Compound, Space group, Method, Result, observed
Sc₂Ba₃H₂O₅, I4/mmm, r2SCAN shifted to the HSE06 gap, static refractive index n(0) 1.97; high-frequency relative permittivity 3.87; n at 589 nm 2.01; zero-frequency electronic birefringence Δn(0) 0.000; refractive-index anisotropy at 589 nm 0.000; V-number 30, -
hexagonal LaCl3, P63/m, r2SCAN+rVV10 shifted to the HSE06 gap, static refractive index n(0) 1.88; high-frequency relative permittivity 3.53; n at 589 nm 1.91; zero-frequency electronic birefringence Δn(0) 0.037; refractive-index anisotropy at 589 nm 0.039; V-number 39, "refractive index = 1.9 (at 335 nm, at emission peak wavelength), electronic permittivity = 3.71 (hexagonal, single crystal, along c, IR reststrahlen reflection fit)"
Mn₂GeSe₄, I4̄, r2SCAN+rVV10 shifted to the HSE06 gap, static refractive index n(0) 2.62; high-frequency relative permittivity 6.86; n at 589 nm 2.91; zero-frequency electronic birefringence Δn(0) 0.035; refractive-index anisotropy at 589 nm 0.027; energy at which direct absorption first reaches 1 per micrometre 2.29 eV, -
NiRbAsBr₆, P312, r2SCAN+U+rVV10 shifted to the HSE06 gap, static refractive index n(0) 2.06; high-frequency relative permittivity 4.24; n at 589 nm 2.16; zero-frequency electronic birefringence Δn(0) 0.071; refractive-index anisotropy at 589 nm 0.093; V-number 13, -
LaBSe₃, P2₁/c, r2SCAN shifted to the HSE06 gap, static refractive index n(0) 2.78; high-frequency relative permittivity 7.73; n at 589 nm 3.22; zero-frequency electronic birefringence Δn(0) 0.386; refractive-index anisotropy at 589 nm 0.834; energy at which direct absorption first reaches 1 per micrometre 2.26 eV, -
ordered Sr₀.₅Ca₁.₅Si, Pmc2₁, r2SCAN shifted to the HSE06 gap, static refractive index n(0) 3.53; high-frequency relative permittivity 12.5; n at 589 nm 4.63; zero-frequency electronic birefringence Δn(0) 0.040; refractive-index anisotropy at 589 nm 0.936; energy at which direct absorption first reaches 1 per micrometre 0.94 eV, -
Dy₂CBrCl, P3m1, r2SCAN+rVV10 shifted to the HSE06 gap, static refractive index n(0) 2.62; high-frequency relative permittivity 6.88; n at 589 nm 2.42; zero-frequency electronic birefringence Δn(0) 0.362; refractive-index anisotropy at 589 nm 0.178; energy at which direct absorption first reaches 1 per micrometre 1.55 eV, -
Bi₂DyO₄Br, P4/mmm, r2SCAN shifted to the HSE06 gap, static refractive index n(0) 2.27; high-frequency relative permittivity 5.17; n at 589 nm 2.37; zero-frequency electronic birefringence Δn(0) 0.093; refractive-index anisotropy at 589 nm 0.096; energy at which direct absorption first reaches 1 per micrometre 3.06 eV, -
Ag₂BaSiSe₂S₂, C2, r2SCAN+rVV10 shifted to the HSE06 gap, static refractive index n(0) 2.46; high-frequency relative permittivity 6.07; n at 589 nm 2.63; zero-frequency electronic birefringence Δn(0) 0.181; refractive-index anisotropy at 589 nm 0.222; energy at which direct absorption first reaches 1 per micrometre 2.84 eV, -
Ti₂PaScO₈, I4̄, r2SCAN shifted to the HSE06 gap, static refractive index n(0) 2.25; high-frequency relative permittivity 5.08; n at 589 nm 2.32; zero-frequency electronic birefringence Δn(0) 0.095; refractive-index anisotropy at 589 nm 0.104; V-number 26, -
C4H8AgFN8, P-1, r2SCAN+rVV10 shifted to the HSE06 gap, static refractive index n(0) 1.76; high-frequency relative permittivity 3.08; n at 589 nm 1.79; zero-frequency electronic birefringence Δn(0) 0.443; refractive-index anisotropy at 589 nm 0.482; V-number 31, -
Ga₄PbCaO₈, Imm2, r2SCAN shifted to the HSE06 gap, static refractive index n(0) 1.90; high-frequency relative permittivity 3.62; n at 589 nm 1.95; zero-frequency electronic birefringence Δn(0) 0.026; refractive-index anisotropy at 589 nm 0.030; V-number 28, -
Dy₂TbRb₃O₆, C2/m, r2SCAN shifted to the HSE06 gap, static refractive index n(0) 1.83; high-frequency relative permittivity 3.36; n at 589 nm 1.86; zero-frequency electronic birefringence Δn(0) 0.064; refractive-index anisotropy at 589 nm 0.069; V-number 41, -
BiMg₂Rb₂As, P4mm, r2SCAN shifted to the HSE06 gap + SOC, static refractive index n(0) 2.78; high-frequency relative permittivity 7.74; n at 589 nm 3.27; zero-frequency electronic birefringence Δn(0) 0.102; refractive-index anisotropy at 589 nm 0.108; energy at which direct absorption first reaches 1 per micrometre 1.14 eV, -
CdSO3, P21/c, r2SCAN shifted to the HSE06 gap, static refractive index n(0) 1.81; high-frequency relative permittivity 3.26; n at 589 nm 1.83; zero-frequency electronic birefringence Δn(0) 0.052; refractive-index anisotropy at 589 nm 0.051; V-number 41, -
germanium (Ge), -, r2SCAN shifted to the HSE06 gap, static refractive index n(0) 3.91; high-frequency relative permittivity 15.3; n at 589 nm 5.17; energy at which direct absorption first reaches 1 per micrometre 0.87 eV; calculated offset of the absorption onset above the band gap 0.10 eV; energy at which direct absorption first reaches 10 per micrometre 2.01 eV, "refractive index = 4.02 (at 400 nm), electronic permittivity = 15.6 (square of refractive index, optical refractive index)"
Sn2TeAt2, R-3m, r2SCAN shifted to the HSE06 gap + SOC, static refractive index n(0) 4.21; high-frequency relative permittivity 17.7; n at 589 nm 5.30; zero-frequency electronic birefringence Δn(0) 0.477; refractive-index anisotropy at 589 nm 0.362; energy at which direct absorption first reaches 1 per micrometre 0.85 eV, -
AlBiGeO₅, C2/c, r2SCAN shifted to the HSE06 gap + SOC, static refractive index n(0) 2.10; high-frequency relative permittivity 4.40; n at 589 nm 2.17; zero-frequency electronic birefringence Δn(0) 0.067; refractive-index anisotropy at 589 nm 0.065; V-number 21, -
C₁₂H₁₄Br₂N₂Zn, C2/c, r2SCAN+rVV10 shifted to the HSE06 gap, static refractive index n(0) 1.77; high-frequency relative permittivity 3.15; n at 589 nm 1.81; zero-frequency electronic birefringence Δn(0) 0.154; refractive-index anisotropy at 589 nm 0.171; V-number 26, -
Mg₃Cs₂GeAs₄, C222, r2SCAN+rVV10 shifted to the HSE06 gap, static refractive index n(0) 2.70; high-frequency relative permittivity 7.28; n at 589 nm 2.96; zero-frequency electronic birefringence Δn(0) 0.144; refractive-index anisotropy at 589 nm 0.306; energy at which direct absorption first reaches 1 per micrometre 1.54 eV, -
Y₂TlLiS₄, Cmcm, r2SCAN shifted to the HSE06 gap, static refractive index n(0) 2.42; high-frequency relative permittivity 5.84; n at 589 nm 2.57; zero-frequency electronic birefringence Δn(0) 0.044; refractive-index anisotropy at 589 nm 0.053; energy at which direct absorption first reaches 1 per micrometre 2.71 eV, -
sodium metagallate (NaGaO₂), R3̄m, r2SCAN shifted to the HSE06 gap, static refractive index n(0) 1.78; high-frequency relative permittivity 3.16; n at 589 nm 1.80; zero-frequency electronic birefringence Δn(0) 0.068; refractive-index anisotropy at 589 nm 0.072; V-number 49, -
Ag3TcCl7, Cm, r2SCAN+rVV10 shifted to the HSE06 gap, static refractive index n(0) 2.22; high-frequency relative permittivity 4.94; n at 589 nm 2.61; zero-frequency electronic birefringence Δn(0) 0.036; refractive-index anisotropy at 589 nm 0.281; energy at which direct absorption first reaches 1 per micrometre 2.17 eV, -
Pb₃Se₂At₂, C2/m, r2SCAN shifted to the HSE06 gap + SOC, static refractive index n(0) 3.68; high-frequency relative permittivity 13.5; n at 589 nm 4.40; zero-frequency electronic birefringence Δn(0) 0.231; refractive-index anisotropy at 589 nm 0.548; energy at which direct absorption first reaches 1 per micrometre 0.89 eV, -
SnZrNi₂O₆, R3, r2SCAN+U shifted to the HSE06 gap, static refractive index n(0) 2.05; high-frequency relative permittivity 4.19; n at 589 nm 2.09; zero-frequency electronic birefringence Δn(0) 0.032; refractive-index anisotropy at 589 nm 0.034; V-number 33, -
CoFePaO6, P42nm, r2SCAN+U shifted to the HSE06 gap, static refractive index n(0) 2.76; high-frequency relative permittivity 7.62; n at 589 nm 3.16; zero-frequency electronic birefringence Δn(0) 0.020; refractive-index anisotropy at 589 nm 0.411; energy at which direct absorption first reaches 1 per micrometre 1.79 eV, -
TaAgBa₂O₆, Fm3̄m, r2SCAN shifted to the HSE06 gap, static refractive index n(0) 3.57; high-frequency relative permittivity 12.8; n at 589 nm 3.01; energy at which direct absorption first reaches 1 per micrometre 1.77 eV; calculated offset of the absorption onset above the band gap 0.08 eV; energy at which direct absorption first reaches 10 per micrometre 1.77 eV, -
BaLaCdNbO6, P1, r2SCAN shifted to the HSE06 gap, static refractive index n(0) 2.10; high-frequency relative permittivity 4.43; n at 589 nm 2.16; zero-frequency electronic birefringence Δn(0) 0.022; refractive-index anisotropy at 589 nm 0.022; V-number 31, -
C12H22N6O10, P-1, r2SCAN+rVV10 shifted to the HSE06 gap, static refractive index n(0) 1.65; high-frequency relative permittivity 2.71; n at 589 nm 1.67; zero-frequency electronic birefringence Δn(0) 0.223; refractive-index anisotropy at 589 nm 0.242; V-number 39, -
LiCs₂PO₄, Cmc2₁, r2SCAN shifted to the HSE06 gap, static refractive index n(0) 1.64; high-frequency relative permittivity 2.68; n at 589 nm 1.65; zero-frequency electronic birefringence Δn(0) 0.007; refractive-index anisotropy at 589 nm 0.007; V-number 64, -
Sr2BiInTe5, Cmc21, r2SCAN shifted to the HSE06 gap + SOC, static refractive index n(0) 3.36; high-frequency relative permittivity 11.3; n at 589 nm 3.76; zero-frequency electronic birefringence Δn(0) 0.393; refractive-index anisotropy at 589 nm 0.739; energy at which direct absorption first reaches 1 per micrometre 1.26 eV, -
K₂AtF, P4/nmm, r2SCAN+rVV10 shifted to the HSE06 gap, static refractive index n(0) 1.72; high-frequency relative permittivity 2.94; n at 589 nm 1.76; zero-frequency electronic birefringence Δn(0) 0.023; refractive-index anisotropy at 589 nm 0.027; V-number 25, -